Simulation summary

Cd5S3Te2 (I-4m2) / PET-OMat-S (machine-learned potential) / volume of the conventional unit cell: 598.2 Å³ / number of formula units Z: 2
Cs2LiAuO2 (Fmmm) / r²SCAN / volume of the conventional unit cell (48 atoms): 1224 Å³
witherite (barium carbonate) / HSE06 / volume of the conventional unit cell (20 atoms): 308.6 Å³ / volume per atom: 15.43 Å³
aluminum vanadate (AlVO4) (P3_121) / r²SCANh / volume of the conventional unit cell (18 atoms): 277.2 Å³